First-principles data

monoclinic Mg2IrH4 (magnesium iridium hydride) (space group C2/m, #12) was studied in PBEsol with the coupling to phonons, where its Sommerfeld coefficient γ equals 3.44 mJ/(mol K²).
Within PBEsol with the coupling to phonons, rhombohedral intermetallic La2Th (space group R-3m, #166) is found to have a Sommerfeld coefficient γ of 18.01 mJ/(mol K²).
Within PBEsol with the coupling to phonons, orthorhombic intermetallic Ta2Nb (space group Cmme, #67) is found to have a Sommerfeld coefficient γ of 19.17 mJ/(mol K²).
tetragonal intermetallic PdCuBe2 (space group P4/mmm, #123) was studied in PBEsol with the coupling to phonons, where its Sommerfeld coefficient γ equals 3.51 mJ/(mol K²).
fcc HMo was studied in PBEsol with the coupling to phonons, where its Sommerfeld coefficient γ equals 4.25 mJ/(mol K²).
hexagonal YSc2S3 (yttrium scandium sulfide) (space group P6_3/mmc, #194) was studied in PBEsol with the coupling to phonons, where its Sommerfeld coefficient γ equals 11.27 mJ/(mol K²).
tetragonal Lu2AuN2 (lutetium gold nitride) (space group I4/mmm, #139) was studied in PBEsol with the coupling to phonons, where its Sommerfeld coefficient γ equals 2.90 mJ/(mol K²).
hexagonal TiBeB (titanium beryllium boride) (space group P6_3/mmc, #194) was studied in PBEsol with the coupling to phonons, where its Sommerfeld coefficient γ equals 2.69 mJ/(mol K²).
Within PBEsol with the coupling to phonons, cubic intermetallic LiPdTl2 (space group Fm-3m, #225) is found to have a Sommerfeld coefficient γ of 4.66 mJ/(mol K²).
Within PBEsol with the coupling to phonons, antifluorite Be2B (space group Fm-3m) is found to have a Sommerfeld coefficient γ of 2.72 mJ/(mol K²).
Within PBEsol with the coupling to phonons, L12 NbRu3 is found to have a Sommerfeld coefficient γ of 17.20 mJ/(mol K²).
Ti2O3F (space group P4/mmm) was studied in PBEsol with the coupling to phonons, where its Sommerfeld coefficient γ equals 4.24 mJ/(mol K²).
NaIn2Sn (space group P4/mmm) was studied in PBEsol with the coupling to phonons, where its Sommerfeld coefficient γ equals 6.09 mJ/(mol K²).
Within PBEsol with the coupling to phonons, hexagonal intermetallic BaPd (space group P6_3/mmc, #194) is found to have a Sommerfeld coefficient γ of 1.15 mJ/(mol K²).
Within PBEsol with the coupling to phonons, K2Be3As3 (space group P-62m) is found to have a Sommerfeld coefficient γ of 16.11 mJ/(mol K²).
Within PBEsol with the coupling to phonons, rhombohedral PbAs3 (lead arsenide) (space group R-3m, #166) is found to have a Sommerfeld coefficient γ of 3.42 mJ/(mol K²).
hexagonal intermetallic HfPd5 (space group P-62m, #189) was studied in PBEsol with the coupling to phonons, where its Sommerfeld coefficient γ equals 4.27 mJ/(mol K²).
Within PBEsol with the coupling to phonons, orthorhombic ScAlSi (scandium aluminum silicide) (space group Cmcm, #63) is found to have a Sommerfeld coefficient γ of 2.95 mJ/(mol K²).
cubic intermetallic SrAgAu4 (space group F-43m, #216) was studied in PBEsol with the coupling to phonons, where its Sommerfeld coefficient γ equals 5.62 mJ/(mol K²).
Within PBEsol with the coupling to phonons, tetragonal AlCaHSi (space group P4/nmm, #129) is found to have a Sommerfeld coefficient γ of 1.02 mJ/(mol K²).
Within PBEsol with the coupling to phonons, tetragonal HfSSi (space group P4/nmm, #129) is found to have a Sommerfeld coefficient γ of 1.26 mJ/(mol K²).
Within PBEsol with the coupling to phonons, NaPo (space group P63/mmc) is found to have a Sommerfeld coefficient γ of 4.35 mJ/(mol K²).
Within PBEsol with the coupling to phonons, orthorhombic intermetallic NaRaAu (space group Cmcm, #63) is found to have a Sommerfeld coefficient γ of 5.91 mJ/(mol K²).
Within PBEsol with the coupling to phonons, cubic intermetallic NbPdCu4 (space group F-43m, #216) is found to have a Sommerfeld coefficient γ of 16.98 mJ/(mol K²).